First-principles data

Q: What does vdW-DF-cx give for Sb2Te2Se [No. 71]?
A: The unit cell volume is 306.0 Å³, the number of atoms in the cell is 10 and the volume per atom is 30.60 Å³.

Q: What does r2SCAN meta-GGA give for EuAl2Te4 [No. 97]?
A: The volume of the conventional unit cell (14 atoms) is 463.0 Å³ and the volume per atom is 33.07 Å³.

Q: What does r2SCAN meta-GGA give for Ni7Si3 [No. 12]?
A: The unit cell volume (20 atoms) is 211.8 Å³ and the volume per atom is 10.59 Å³.

Task: estimate the DFT (PBEsol) result for Mg3Pt3Cu2 [No. 71].
Answer: unit cell volume 232.4 Å³ and number of atoms in the cell 16

Task: estimate the MACE-MPA-0 (machine-learned potential) result for BiAsAl2O6 [No. 6].
Answer: conventional cell volume (Z = 1) 119.5 Å³ and volume per atom 11.95 Å³

Q: What does r2SCAN meta-GGA give for ScMg3AlO6 [R3m]?
A: The volume of the conventional unit cell (hexagonal axes, Z = 3) is 367.7 Å³.

Q: What does DFT (PBEsol) give for Nb4GaSiN2 [No. 187]?
A: The volume of the unit cell (Z = 1) is 109.5 Å³ and the volume per atom is 13.69 Å³.

Q: What does HSE06 hybrid DFT give for SrCa7Ni4 [P1]?
A: The conventional cell volume is 362.3 Å³ and the number of formula units Z is 1.

Q: What does r2SCAN+rVV10 give for K4H [No. 164]?
A: The cell volume is 253.3 Å³ and the number of formula units Z is 1.

Q: What does PET-MAD-S 1.6 (machine-learned potential) give for Ti2GeWC4 [No. 8]?
A: The unit cell volume (16 atoms) is 204.8 Å³.

Q: What does r2SCAN meta-GGA give for Ti6MoW3Rh2 [I4mm]?
A: The conventional cell volume (24 atoms) is 371.2 Å³.

Q: What does PET-MAD-S 1.6 (machine-learned potential) give for SrZnF5 [C2/c]?
A: The unit cell volume (28 atoms) is 440.6 Å³.

Q: What does SevenNet-0 (machine-learned potential) give for CaNiSi2 [P63/mmc]?
A: The volume of the conventional unit cell is 139.8 Å³ and the number of atoms in the cell is 8.

Q: What does r2SCAN+U+rVV10 give for BiTi2O5 [No. 2]?
A: The unit-cell volume is 1034 Å³ and the number of formula units Z is 10.

Task: estimate the PET-OMat-S (machine-learned potential) result for rock salt LaSb.
Answer: conventional cell volume (Z = 4) 280.9 Å³

Task: estimate the r2SCAN+rVV10 result for TlYSe2 [No. 166].
Answer: cell volume (hexagonal axes) 342.7 Å³, number of formula units Z 3 and volume per atom 28.56 Å³

Task: estimate the DFT (PBEsol) result for In2HfN3 [No. 164].
Answer: volume of the unit cell (Z = 1) 75.10 Å³

Q: What does r2SCAN meta-GGA give for Pt2HfAl [No. 194]?
A: The volume of the conventional unit cell (Z = 2) is 135.4 Å³.

Task: estimate the r2SCAN meta-GGA result for Ir4SnSb3 [No. 59].
Answer: conventional cell volume 311.7 Å³, number of atoms in the cell 16 and volume per atom 19.48 Å³

Task: estimate the RPBE result for SiI4 [No. 205] (remark: it relaxed far from the starting structure).
Answer: unit-cell volume (Z = 8) 3092 Å³

Task: estimate the PET-OMat-S+D3(BJ) (machine-learned potential) result for Xe [No. 229].
Answer: volume of the unit cell 127.4 Å³, number of atoms in the cell 2 and volume per atom 63.71 Å³

Q: What does DFT (PBEsol) give for Lu2GaTe [No. 166]?
A: The unit cell volume (hexagonal axes) is 296.6 Å³ and the number of formula units Z is 3.

Task: estimate the r2SCAN+rVV10 result for BaHfAs2 [No. 194].
Answer: cell volume 208.2 Å³ and number of atoms in the cell 8

Q: What does PET-OMat-S (machine-learned potential) give for ZnAl4Sb4S [No. 160]?
A: The cell volume V (hexagonal axes) is 853.5 Å³ and the number of atoms in the cell is 30.

Q: What does r2SCAN meta-GGA give for Zr5Co2Ni [No. 140]?
A: The cell volume V (Z = 4) is 575.4 Å³.

Q: What does r2SCAN meta-GGA give for Zr3Co7Cu2 [No. 166]?
A: The unit cell volume (hexagonal axes) is 486.7 Å³, the number of atoms in the cell is 36 and the volume per atom is 13.52 Å³.

Q: What does DFT (PBEsol) give for K2TlInO4 [P2/m]?
A: The cell volume (Z = 1) is 119.8 Å³ and the volume per atom is 14.98 Å³.

Q: What does r2SCAN meta-GGA give for Y2SbH3 [C2/m]?
A: The unit-cell volume is 373.7 Å³ and the number of formula units Z is 4.

Task: estimate the DFT (PBEsol) result for hexagonal Co2Ge [P63/mmc].
Answer: volume of the conventional unit cell (6 atoms) 66.55 Å³

Q: What does DFT (PBEsol) give for PtAg3 [No. 221]?
A: The unit-cell volume (Z = 1) is 64.45 Å³ and the volume per atom is 16.11 Å³.

Task: estimate the DFT (PBEsol) result for CaLiSb [No. 139].
Answer: unit-cell volume 304.3 Å³ and number of atoms in the cell 12

Task: estimate the rev-vdW-DF2 result for Pd4Te3SeCl8 [No. 8].
Answer: unit-cell volume (Z = 2) 741.2 Å³